{"formula": "Ca2LaCu9", "sg": "No. 166", "xc": "r²SCAN", "quadrupole coupling size (La) [MHz]": 61.7, "highest NQR line (La) [MHz]": 13.2}
{"formula": "BeCu2", "sg": "No. 139", "xc": "GGA-PBEsol", "volume [Å³ per atom]": 10}
{"formula": "Ag2AuZnGa", "sg": "P21/m", "xc": "r²SCAN", "volume [Å³ per atom]": 16}
{"formula": "TlLa2SbO7", "sg": "No. 74", "xc": "r2SCAN + SOC", "r2SCAN gap with the coupling [eV]": 1.92}